Calculated properties

With r2SCAN meta-GGA, we obtain for Pt8Cu2Ga (#12) a mean Bader basin volume (Pt) of 16.2 Å³, a mean Bader basin volume (Cu) of 10.2 Å³ and a mean Bader basin volume (Ga) of 10.1 Å³.
With r2SCAN meta-GGA, we obtain for MnPd5Al (#123) a mean Bader basin volume (Mn) of 11.2 Å³, a mean Bader basin volume (Pd) of 18.3 Å³ and a mean Bader basin volume (Al) of 5.4 Å³.
With r²SCAN+rVV10, we obtain for FrMg4Sb3 (#123) a mean Bader basin volume (Fr) of 45.6 Å³, a mean Bader basin volume (Mg) of 7.9 Å³ and a mean Bader basin volume (Sb) of 59.9 Å³.
Calculations on Rb2Mg5Tl3 (#139) with r2SCAN meta-GGA yield a mean Bader basin volume (Rb) of 35.3 Å³, a mean Bader basin volume (Mg) of 11.3 Å³ and a mean Bader basin volume (Tl) of 60.7 Å³.
Calculations on AgMo6Te6 (#12) with r²SCAN+rVV10 yield a mean Bader basin volume (Ag) of 20.1 Å³, a mean Bader basin volume (Mo) of 15.2 Å³ and a mean Bader basin volume (Te) of 35.8 Å³.
Calculations on Pd4Cu2Ag3 (C2/m) with r2SCAN meta-GGA yield a mean Bader basin volume (Pd) of 16.1 Å³, a mean Bader basin volume (Cu) of 12.0 Å³ and a mean Bader basin volume (Ag) of 15.4 Å³.
With r²SCAN+U, we obtain for LiPuO2(PO4) (#2) a mean Bader basin volume (Li) of 3.3 Å³, a mean Bader basin volume (Pu) of 14.8 Å³, a mean Bader basin volume (P) of 2.8 Å³ and a mean Bader basin volume (O) of 16.1 Å³.
With r2SCAN meta-GGA, we obtain for Sr2Ir2Cu (#71) a mean Bader basin volume (Sr) of 18.9 Å³, a mean Bader basin volume (Ir) of 27.5 Å³ and a mean Bader basin volume (Cu) of 18.8 Å³.
Calculations on Sr2Ag9In3 (Cmcm) with r2SCAN meta-GGA yield a mean Bader basin volume (Sr) of 19.6 Å³, a mean Bader basin volume (Ag) of 21.9 Å³ and a mean Bader basin volume (In) of 22.6 Å³.
With r²SCAN+rVV10, we obtain for PbTcO4I (#12) a mean Bader basin volume (Pb) of 23.7 Å³, a mean Bader basin volume (Tc) of 11.1 Å³, a mean Bader basin volume (O) of 17.9 Å³ and a mean Bader basin volume (I) of 46.6 Å³.
With r2SCAN meta-GGA, we obtain for BaRh3Si6 (#63) a mean Bader basin volume (Ba) of 25.6 Å³, a mean Bader basin volume (Rh) of 18.5 Å³ and a mean Bader basin volume (Si) of 15.7 Å³.
Calculations on Sr2BiSb2 (#71) with r²SCAN+rVV10 yield a mean Bader basin volume (Sr) of 21.0 Å³, a mean Bader basin volume (Bi) of 38.9 Å³ and a mean Bader basin volume (Sb) of 42.5 Å³.
With r2SCAN meta-GGA, we obtain for ordered TiFeIrIn0.5Ga0.5 (#115) a mean Bader basin volume (Ti) of 9.5 Å³, a mean Bader basin volume (Fe) of 13.1 Å³, a mean Bader basin volume (Ir) of 22.0 Å³, a mean Bader basin volume (In) of 15.6 Å³ and a mean Bader basin volume (Ga) of 12.2 Å³.
With r2SCAN meta-GGA, we obtain for Ba7Au4O (#12) a mean Bader basin volume (Ba) of 32.7 Å³, a mean Bader basin volume (Au) of 46.9 Å³ and a mean Bader basin volume (O) of 22.1 Å³.
Calculations on Rb2OsCl4F2 (#139) with r²SCAN+rVV10 yield a mean Bader basin volume (Rb) of 26.6 Å³, a mean Bader basin volume (Os) of 13.0 Å³, a mean Bader basin volume (Cl) of 29.5 Å³ and a mean Bader basin volume (F) of 17.3 Å³.
With r²SCAN+rVV10, we obtain for C11H19ClNNbOSi (P-1) a mean Bader basin volume (N) of 16.6 Å³, a mean Bader basin volume (H) of 7.0 Å³, a mean Bader basin volume (Nb) of 12.0 Å³, a mean Bader basin volume (Si) of 4.0 Å³, a mean Bader basin volume (C) of 11.0 Å³ and a mean Bader basin volume (O) of 17.9 Å³.